Computed values

- orthorhombic Cu2ZnGeS4: r2SCAN+rVV10 unit cell volume (16 atoms) 293.0 Å³